Formula	Symmetry	Case	Method	Result
CaLaCoNbO$_6$	Pc	-	r2SCAN+U	stiffness coefficient c$_{46}$ 1.9 GPa
chalcopyrite ZnGeP$_2$	-	$\mathrm{P_{i}}$	r2SCAN with HSE06 band edges	E$_{ZPL}$ (hole capture, initial charge -1) 1.00 eV; Franck–Condon relaxation energy on hole trapping by the -1 charge state 0.21 eV; average phonon energy for hole capture in charge state -1 23 meV; lower-bound estimate of the Huang–Rhys parameter S for hole trapping in charge state -1 9.0; classical activation barrier to radiationless hole capture at a centre of charge -1 0.76 eV; luminescence band maximum for radiative capture of a hole by the defect with charge -1 0.79 eV